r²SCAN with HSE06 band edges predicts that F on O's site in HoAl3(BO3)4 (R32) (site 9e at 0.85 0 0.5, in the growth that favours it most) has a defect formation energy at the valence band maximum (q = +1) of -2.73 eV, a defect formation energy at the valence band maximum (q = 0) of 2.99 eV and a defect formation energy at the valence band maximum (q = -1) of 8.72 eV.
r²SCAN+rVV10 with HSE06 band edges gives interstitial H in Sr2ZnP2 (Cmc21) a transition level ε(+/-) measured from the VBM of 0.79 eV and a transition level ε(+/-) measured down from the CBM of 0.76 eV.
r²SCAN shifted to the HSE06 gap+SOC predicts that Bi(NO₃)₃ (#14) has a 589 nm refractive index along an indicatrix axis inclined at 37° to a of 1.84, an index of refraction for b-polarized light (589 nm) of 1.87 and a 589 nm refractive index for polarization 40° off the c-axis of 1.93.
Experiment gives AgGaS2 (I-42d) a C33 of 75.8 GPa (chalcopyrite, Brillouin scattering), a C44 of 24.1 GPa (chalcopyrite, Brillouin scattering) and a C66 of 30.8 GPa (chalcopyrite, Brillouin scattering). vdW-DF2 gives chalcopyrite AgGaS2 (I-42d) an elastic modulus C33 of 58.9 GPa, an elastic modulus C44 of 22.6 GPa and an elastic modulus C66 of 25.4 GPa.
r2SCAN predicts that KPd₂O₃ (#166) (T = 600 K) has a median heat-carrier speed in the least thermally conductive direction of 1.9 km s⁻¹ and a median relaxation time of heat-carrying phonons along the lowest-κ direction of 7.6 ps.
r²SCAN+SOC gives TiS (P-6m2) (remark: The undoped crystal's own electrons and holes change the coefficient by 10 μV/K or more up to 10²⁰ per cm³ at 300 K, up to 10²¹ at 600 K and up to 10²¹ at 900 K, and the second set's often at heavier doping and lower temperature too. Those values hang on the overlap, and on giving electrons and holes the same relaxation time. r2SCAN can close a real gap. HSE06 gives these bands no gap) an intrinsic a-axis conductivity per unit relaxation time (σa/τ) at T = 300 K of 33 ×10¹⁸ per Ω m s, an intrinsic a-axis conductivity per unit relaxation time (σa/τ) at T = 600 K of 39 ×10¹⁸ per Ω m s, an intrinsic a-axis conductivity per unit relaxation time (σa/τ) at T = 900 K of 47 ×10¹⁸ per Ω m s, an undoped electrical conductivity over relaxation time along the c axis at 300 K of 38 ×10¹⁸ per Ω m s, an undoped electrical conductivity over relaxation time along the c axis at 600 K of 39 ×10¹⁸ per Ω m s and an undoped electrical conductivity over relaxation time along the c axis at 900 K of 42 ×10¹⁸ per Ω m s.
r²SCAN+rVV10 gives AgPb₂PaS₅ (#36) a Vzz(Ag) of -9.46 ×10²¹ V/m², an electric field gradient asymmetry η at the silver nucleus of 0.78, a Vzz(Pa) of 24.8 ×10²¹ V/m² and an electric field gradient asymmetry η at the protactinium nucleus of 0.38.
PBEsol predicts that Cd₄HgZnS₆ (#156) (using the Cd₄HgZnSe₆ cell parameters) has a minimum optical phonon frequency ω_min at the Γ point (imaginary modes negative) of 25.30 1/cm.
PBEsol predicts that Al2B3N4P (Imm2) has a conduction-band effective mass of 0.51 m₀.
r2SCAN gives Mn₂AsTe (#187) an elastic stiffness constant C11 of 94.2 GPa, an elastic stiffness constant C12 of 51.4 GPa, an elastic stiffness constant C13 of 48.5 GPa, an elastic stiffness constant C33 of 95.0 GPa and an elastic stiffness constant C44 of 21.9 GPa.
r2SCAN predicts that Hf₁₅AuGe₁₆ (#8) (without spin polarization) has a calculated energy band gap of 0.00 eV.
r2SCAN gives Ti3FeC (Cmcm) a logarithmic volume derivative of the magnetic moment of 2.79 and an inverse volume compressibility of 128 GPa.
PET-MAD-S 1.6 (machine-learned potential) gives AgCu (#65) a compression modulus of 107 GPa.
r2SCAN gives BaFe₂Al₉ (#191) a lattice vibrational free energy at 50 K of 43 meV atom⁻¹, a lattice vibrational free energy at 100 K of 41 meV atom⁻¹, a lattice vibrational free energy at 200 K of 28 meV atom⁻¹, a lattice vibrational free energy at 298 K of 5 meV atom⁻¹, a lattice vibrational free energy at 600 K of -104 meV atom⁻¹ and a lattice vibrational free energy at 1000 K of -309 meV atom⁻¹.
r2SCAN predicts that a self-trapped electron polaron in double perovskite Ba₂YSbO₆ (#225) has a self-trapping energy EST of 0.74 eV, an Ec − Et of 2.21 eV and a lattice deformation energy of 1.47 eV.
r2SCAN predicts that HfFeAl5 (P4/mmm) has a ρ_calc of 5.48 g/cm³, an energy above the convex hull of competing phases of 26 meV atom⁻¹, an atomisation energy per atom of 4.48 eV per atom and an electronic DOS g(EF) of 0.42 per eV per atom.
r²SCAN+rVV10 predicts that Cs₂Rb₂HgSb₂ (#166) has a m* of holes parallel to the (001) plane of 1.7 m₀ and a hole effective mass along the c axis of 1.2 m₀.
r2SCAN predicts that TaPd (#129) has a mean imaginary relative permittivity ε″ due to interband transitions in the 800–2500 nm range of 23.0, a spectrally averaged (700–1350 nm) volume-normalised absorption of a small nanosphere in water of 4.3 μm² per μm³ and a spectrally averaged (400–700 nm) volume-normalised absorption of a small nanosphere in water of 10.5 μm² per μm³.
r2SCAN gives BaSrMg₂Si₂ (#99) (remark: metallic, and in good metals electrons carry most of the heat) a Pugh's ductility index (B/G) of 1.40, a longitudinal wave speed cL of 4.84 km s⁻¹, a transverse sound velocity of 2.93 km s⁻¹, a vm of 3.24 km s⁻¹, a Debye characteristic temperature of 321 K and a κph,min of 0.66 W m-1 K-1.
r2SCAN predicts that In₅Sb (#189) has a minimum In–In interatomic distance of 3.32 Å and a nearest-neighbour In–Sb distance of 3.33 Å.
HSE06 gives Cu₂MnF₈ (#121) a max abs(m) in Mn atomic spheres of 3.69 μ_B and a max abs(m) in Cu atomic spheres of 1.16 μ_B.
r2SCAN predicts that Sr₂CuGa₃ (#69) has a Vzz(Cu) of 7.89 ×10²¹ V/m², an electric field gradient asymmetry η at the copper nucleus of 0.02, a magnitude of e²qQ/h at the Cu site of 42.0 MHz and a highest ν_NQR(Cu) of 21.0 MHz.
HSE06 gives VWMoPd (#99) (ordered, space group P4mm, 29% unlike pairs) a calculated energy band gap of 0.00 eV.
r²SCAN+rVV10 predicts that SrCaZnSb₂ (#36) has a conduction-band effective mass of 0.30 m₀.
r²SCAN+SOC predicts that free carriers (electrons) in Cu₂ZrTeS₂ (#12) (remark: The undoped crystal's own electrons and holes change the coefficient by 10 μV/K or more up to 10¹⁸ per cm³ at 300 K, up to 10¹⁹ at 600 K and up to 10²⁰ at 900 K, and the second set's often at heavier doping and lower temperature too. Those values, of which some even have their sign reversed, hang on the gap, and on giving electrons and holes the same relaxation time. r2SCAN usually makes a gap too narrow. HSE06 gives these bands a gap of 0.65 eV) has a (PF/τ)_max (300 K) of 5.2 ×10¹⁰ W/(m K² s), a (PF/τ)_max (600 K) of 13 ×10¹⁰ W/(m K² s) and a (PF/τ)_max (900 K) of 17 ×10¹⁰ W/(m K² s).
r2SCAN gives Y₂Pd₂Pt₄P (#139) a hyperbolic bandwidth of 0.00 eV and a mean interband ε″ (800–2500 nm) of 33.
r2SCAN gives Sr₂Pd₃AuZn₄ (#115) an electronic density of states at the Fermi level N(EF) of 0.35 per eV per atom.
r2SCAN predicts that LaNiP (P63/mmc) has a lattice vibrational free energy at 50 K of 31 meV atom⁻¹, a lattice vibrational free energy at 100 K of 28 meV atom⁻¹, a lattice vibrational free energy at 200 K of 9 meV atom⁻¹, a lattice vibrational free energy at 298 K of -20 meV atom⁻¹, a lattice vibrational free energy at 600 K of -154 meV atom⁻¹ and a lattice vibrational free energy at 1000 K of -390 meV atom⁻¹.
HSE06 predicts that FeClF (#131) has a calculated energy band gap of 4.34 eV.
r2SCAN predicts that Na₄BaHg₃F₁₂ (#204) has a distance to the convex hull of 19 meV atom⁻¹, an atomisation energy per atom of 3.43 eV per atom, a ρ_calc of 6.06 g/cm³ and an energy of formation including the spin-orbit interaction of -2.510 eV per atom.
r²SCAN with HSE06's shift predicts that amorphous As19Se67Te14 (remark: a learned potential made the glass) has an index of refraction at 1550 nm of 3.100.
TASK predicts that Pb₂HfTiO₆ (#123) (remark: doubtful) has a conduction-band effective mass of 0.85 m₀.